Calculations on monoclinic CrOF2 [Cc] with r2SCAN+U+rVV10 yield a cell volume of 169.8 Å³ and a number of formula units Z of 4.

Calculations on In3AlP2Sb2 [Pmm2] with PET-MAD-S 1.6 (machine-learned potential) yield a unit cell volume (8 atoms) of 228.9 Å³ and a volume per atom of 28.61 Å³.

Calculations on hexagonal Y2CI [P63/mmc] with r2SCAN+rVV10 yield a conventional cell volume of 179.3 Å³ and a number of formula units Z of 2.

With SevenNet-0 (machine-learned potential), we obtain for orthorhombic TlNaBi2Ti4O12 [Amm2] a unit cell volume (Z = 2) of 560.9 Å³.

Calculations on Hf3Mo4N7 [C2/m] with DFT-PBEsol yield a volume of the conventional unit cell (Z = 2) of 297.3 Å³.

With DFT (LDA), we obtain for orthorhombic VAu [Cmmm] a cell volume V of 117.4 Å³ and a number of atoms in the cell of 8.

With PET-OMat-S (machine-learned potential), we obtain for cubic Ir2Si [Fm-3m] a conventional cell volume (12 atoms) of 180.8 Å³.

With DFT (r2SCAN), we obtain for orthorhombic FeCo7Al17Ge3 [Amm2] a conventional cell volume (56 atoms) of 761.6 Å³ and a volume per atom of 13.60 Å³.

With DFT (r2SCAN), we obtain for tetragonal HfPd4Au4 [I4/mmm] a unit cell volume of 296.8 Å³, a number of atoms in the cell of 18 and a volume per atom of 16.49 Å³.

Calculations on monoclinic Ti2P2As3I3 [Cm] with PBE+D3(BJ) yield a unit cell volume (Z = 2) of 486.0 Å³.

With r2SCAN+rVV10, we obtain for K2ScHCl6 [C2/m] a volume of the conventional unit cell of 495.6 Å³, a number of atoms in the cell of 20 and a volume per atom of 24.78 Å³.

Calculations on monoclinic ZrHf3Si3Ge [Pm] with SG4 yield a volume of the conventional unit cell of 136.3 Å³ and a number of formula units Z of 1.

Calculations on BiTe [P-3m1] with vdW-DF-cx yield a volume of the conventional unit cell (12 atoms) of 407.3 Å³ and a volume per atom of 33.94 Å³.

Calculations on cubic RbKO [F-43m] with DFT (LDA) yield a volume of the unit cell of 259.1 Å³ and a number of atoms in the cell of 12.

Calculations on hexagonal Pt5Cu [P-62m] with SCAN+rVV10 yield a unit cell volume (Z = 1) of 85.83 Å³.

Calculations on cubic AuCuGaAl [F-43m] with DFT (LDA) yield a volume of the conventional unit cell of 231.2 Å³ and a number of formula units Z of 4.

With DFT-PBE, we obtain for zinc-blende tin carbide [F-43m] a cell volume (Z = 4) of 131.8 Å³.

Calculations on antifluorite potassium sulfide with vdW-DF-cx yield a cell volume V of 405.2 Å³ and a number of formula units Z of 4.

With DFT (r2SCAN), we obtain for monoclinic Pd4InPbBi2 [Cm] a unit cell volume of 329.6 Å³ and a number of formula units Z of 2.

Calculations on SrCo3O4 [P4/mmm] with SevenNet-l3i5 (machine-learned potential) yield a volume of the conventional unit cell of 114.5 Å³, a number of formula units Z of 1 and a volume per atom of 14.31 Å³.

With PBE+D3(BJ), we obtain for silver a unit cell volume of 68.36 Å³ and a number of atoms in the cell of 4.

Calculations on cubic Y4Sb2Te3 [P-43m] with DFT (r2SCAN) yield a cell volume (9 atoms) of 370.1 Å³.

With DFT-PBEsol, we obtain for tetragonal Sr2ScNbO6 [P4/mcc] a unit-cell volume (20 atoms) of 258.6 Å³ and a volume per atom of 12.93 Å³.

With LAK, we obtain for monoclinic NaMg4GaP4 [C2/m] a volume of the unit cell (Z = 4) of 795.6 Å³.